| Compound | Symmetry | Method | Remark | Magnetic moment [μB per formula unit] |
|---|---|---|---|---|
| Sc4In2O9 | P-3c1 | r2SCAN | - | 0.00 |
| K2CdO2 | I4/mmm | PBE | - | 0.00 |
| MgCr2O4 | Fd-3m | BLYP | not the ground state | 6.00 |
| Pd3Ga4 | Im-3m | r2SCAN | - | 0.00 |
| NaSnCl3 | R3c | r2SCAN | - | 0.00 |
| SrSO4 | I41/a | r2SCAN | - | 0.00 |
| L12 MnNi3 | - | r2SCAN | - | 5.51 |
| rock-salt GdN | - | PBE | - | 7.0 |
| H2FeO2 | P-3m1 | LDA+U | other calculations of this phase find no net moment | 4.0 |
| Sr4PdO5 | I4/m | r2SCAN | - | 0.00 |
| GeSi2N4 | P-3 | r2SCAN | - | 0.00 |
| BiRuFe2O6 | R3 | PBE+U | another spin order may be lower | 1.0 |
| NbSeS | P-3m1 | r2SCAN+rVV10 | the magnetic order is undecided | 0.83 |
| TiV4W2 | P1 | r2SCAN | - | 0.00 |
| Sr2Ca2Sb2O | I4/mmm | r2SCAN | - | 0.00 |
| Tc4N | C2/m | r2SCAN | - | 0.00 |
| Cs2HBr | Pmma | r2SCAN+rVV10 | - | 0.00 |
| modified-fluorite RuO2 | - | r2SCAN+D3 | in its own antiferromagnetic order | 0.00 |
| GaGe | P-3m1 | r2SCAN | - | 0.00 |
| gamma-CsPbCl3 | - | r2SCAN | - | 0.00 |
| Li2BeF4 | Pbam | r2SCAN0 | - | 0.00 |
| NiSe2O7 | P-1 | r2SCAN+U+rVV10 | - | 0.00 |
| CaMnSSe | Cm | PBEsol | - | 0.00 |
| BeP2 | C2/c | r2SCAN | - | 0.00 |